DFT results

Compound & Symmetry & Functional & Result \\
\hline
Y5ScSe6 & C2/m & r²SCAN & mean Bader basin volume (Y) 16.1 Å³; mean Bader basin volume (Sc) 12.2 Å³; mean Bader basin volume (Se) 31.2 Å³ \\
monoclinic Ca$_{2}$IrSb$_{2}$ & C2/m & r2SCAN+rVV10 & mean Bader basin volume (Ca) 14.5 Å³; mean Bader basin volume (Ir) 29.1 Å³; mean Bader basin volume (Sb) 32.9 Å³ \\
monoclinic Ti$_{8}$Nb$_{2}$Ir & C2/m & r²SCAN & mean Bader basin volume (Ti) 13.5 Å³; mean Bader basin volume (Nb) 24.1 Å³; mean Bader basin volume (Ir) 29.5 Å³ \\
orthorhombic CrNiRhPt & Pmmm & r²SCAN & mean Bader basin volume (Cr) 9.5 Å³; mean Bader basin volume (Ni) 10.8 Å³; mean Bader basin volume (Rh) 15.2 Å³; mean Bader basin volume (Pt) 17.6 Å³ \\
BaIr2Zn & R-3m & r²SCAN & mean Bader basin volume (Ba) 29.7 Å³; mean Bader basin volume (Ir) 25.2 Å³; mean Bader basin volume (Zn) 16.3 Å³ \\
tetragonal BaAu$_{2}$Ge$_{2}$ & P4/nmm & r²SCAN & mean Bader basin volume (Ba) 25.1 Å³; mean Bader basin volume (Au) 25.0 Å³; mean Bader basin volume (Ge) 19.3 Å³ \\
BaAgAu3 & Cmcm & r²SCAN & mean Bader basin volume (Ba) 26.3 Å³; mean Bader basin volume (Ag) 20.5 Å³; mean Bader basin volume (Au) 25.2 Å³ \\
tetragonal AuAs & P4$_{2}$/mmc & r²SCAN & mean Bader basin volume (Au) 27.2 Å³; mean Bader basin volume (As) 21.3 Å³ \\